cesium copper oxide CsCuO in Cmcm / r²SCAN+SOC (remark: The undoped crystal's own electrons and holes change the coefficient by 10 μV/K or more up to 10¹⁸ per cm³ at 900 K, and the second set's often at heavier doping and lower temperature too. Those values hang on the gap, and on giving electrons and holes the same relaxation time. r2SCAN usually makes a gap too narrow. HSE06 gives these bands a gap of 2.20 eV) / a-axis electrical conductivity per relaxation time σ/τ of the undoped material at 600 K 1e-05 ×10¹⁸ per Ω m s / a-axis electrical conductivity per relaxation time σ/τ of the undoped material at 900 K 0.0011 ×10¹⁸ per Ω m s / σbb/τ at zero doping and T = 600 K 4.4e-05 ×10¹⁸ per Ω m s / σbb/τ at zero doping and T = 900 K 0.0043 ×10¹⁸ per Ω m s / σc/τ (undoped, 600 K) 0.00018 ×10¹⁸ per Ω m s / σc/τ (undoped, 900 K) 0.018 ×10¹⁸ per Ω m s
Ba4BiPO in I4mm / r²SCAN+SOC (remark: The undoped crystal's own electrons and holes change the coefficient by 10 μV/K or more up to 10¹⁸ per cm³ at 600 K and up to 10¹⁹ at 900 K, and the second set's often at heavier doping and lower temperature too. Those values hang on the gap, and on giving electrons and holes the same relaxation time. r2SCAN usually makes a gap too narrow. HSE06 gives these bands a gap of 0.69 eV) / a-axis electrical conductivity per relaxation time σ/τ of the undoped material at room temperature 7.7e-05 ×10¹⁸ per Ω m s / a-axis electrical conductivity per relaxation time σ/τ of the undoped material at 600 K 0.028 ×10¹⁸ per Ω m s / a-axis electrical conductivity per relaxation time σ/τ of the undoped material at 900 K 0.26 ×10¹⁸ per Ω m s / σc/τ (undoped, 300 K) 1.2e-05 ×10¹⁸ per Ω m s / σc/τ (undoped, 600 K) 0.0043 ×10¹⁸ per Ω m s / σc/τ (undoped, 900 K) 0.034 ×10¹⁸ per Ω m s
cesium palladium chloride CsPdCl3 in Ibam / r²SCAN+SOC (remark: The undoped crystal's own electrons and holes change the coefficient by 10 μV/K or more up to 10¹⁸ per cm³ at 900 K, and the second set's often at heavier doping and lower temperature too. Those values hang on the gap, and on giving electrons and holes the same relaxation time. r2SCAN usually makes a gap too narrow. HSE06 gives these bands a gap of 3.05 eV; The holes are so heavy that they may hop rather than move in bands, which the calculation assumes) / a-axis electrical conductivity per relaxation time σ/τ of the undoped material at 900 K 0.00038 ×10¹⁸ per Ω m s
AuTe2I in Pmma / HSE06+SOC / σc/τ (undoped, 300 K) 10 ×10¹⁸ per Ω m s / σc/τ (undoped, 600 K) 13 ×10¹⁸ per Ω m s / σc/τ (undoped, 900 K) 16 ×10¹⁸ per Ω m s
tin sulfide SnS in Cmc2_1 / HSE06+SOC / a-axis electrical conductivity per relaxation time σ/τ of the undoped material at 900 K 0.00083 ×10¹⁸ per Ω m s / σbb/τ at zero doping and T = 900 K 0.0019 ×10¹⁸ per Ω m s / σc/τ (undoped, 900 K) 0.0015 ×10¹⁸ per Ω m s
CdSbP in C2 / HSE06+SOC / intrinsic conductivity per unit relaxation time (σ/τ) at T = 600 K 0.0081 ×10¹⁸ per Ω m s / intrinsic conductivity per unit relaxation time (σ/τ) at T = 900 K 0.14 ×10¹⁸ per Ω m s
NbS3-I in P-1 / r²SCAN+SOC (remark: The undoped crystal's own electrons and holes change the coefficient by 10 μV/K or more up to 10¹⁹ per cm³ at 600 K and up to 10²⁰ at 900 K, and the second set's often at heavier doping and lower temperature too. Those values, of which some even have their sign reversed, hang on the gap, and on giving electrons and holes the same relaxation time. r2SCAN usually makes a gap too narrow. HSE06 gives these bands a gap of 1.09 eV) / intrinsic conductivity normalised by the scattering time τ along the axis of highest σ at room temperature 0.0010 ×10¹⁸ per Ω m s / intrinsic conductivity normalised by the scattering time τ along the axis of highest σ at 600 K 0.26 ×10¹⁸ per Ω m s / intrinsic conductivity normalised by the scattering time τ along the axis of highest σ at 900 K 2.1 ×10¹⁸ per Ω m s / second-largest eigenvalue of the σ/τ tensor at zero doping and 300 K 0.00067 ×10¹⁸ per Ω m s / second-largest eigenvalue of the σ/τ tensor at zero doping and 600 K 0.15 ×10¹⁸ per Ω m s / second-largest eigenvalue of the σ/τ tensor at zero doping and 900 K 1.1 ×10¹⁸ per Ω m s
TmAuGe in P63mc / r²SCAN+SOC (remark: The undoped crystal's own electrons and holes change the coefficient by 10 μV/K or more up to 10²⁰ per cm³ at 300 K, up to 10²⁰ at 600 K and up to 10²⁰ at 900 K, and the second set's often at heavier doping and lower temperature too. Those values, of which some even have their sign reversed, hang on the overlap, and on giving electrons and holes the same relaxation time. r2SCAN can close a real gap) / intrinsic conductivity per unit relaxation time (σ/τ) at room temperature 27 ×10¹⁸ per Ω m s / intrinsic conductivity per unit relaxation time (σ/τ) at T = 600 K 31 ×10¹⁸ per Ω m s / intrinsic conductivity per unit relaxation time (σ/τ) at T = 900 K 37 ×10¹⁸ per Ω m s